HSE06 + spin-orbit coupling predicts that valence-band holes in sodalite-type Sr4Al6O12S (remark: The holes are so heavy that they may hop rather than move in bands, which the calculation assumes) has a S (600 K, doping 1e+18 cm⁻³) of 816 uV/K, a S (600 K, doping 1e+19 cm⁻³) of 617 uV/K, a S (600 K, doping 1e+20 cm⁻³) of 418 uV/K and a S (600 K, doping 1e+21 cm⁻³) of 215 uV/K. HSE06 + spin-orbit coupling gives electrons in CaZnO2 (P3121) a S (600 K, doping 1e+18 cm⁻³) of -464 uV/K, a S (600 K, doping 1e+19 cm⁻³) of -270 uV/K and a S (600 K, doping 1e+20 cm⁻³) of -104 uV/K. r²SCAN + spin-orbit coupling predicts that electron carriers in MgB2C2 (Pnnm, orthorhombic) has a S (600 K, doping 1e+18 cm⁻³) of -674 uV/K, a S (600 K, doping 1e+19 cm⁻³) of -476 uV/K, a S (600 K, doping 1e+20 cm⁻³) of -284 uV/K and a S (600 K, doping 1e+21 cm⁻³) of -132 uV/K. r²SCAN + spin-orbit coupling predicts that electron carriers in SrHBr (P4/nmm, tetragonal) has a S (600 K, doping 1e+18 cm⁻³) of -508 uV/K, a S (600 K, doping 1e+19 cm⁻³) of -312 uV/K and a S (600 K, doping 1e+20 cm⁻³) of -136 uV/K.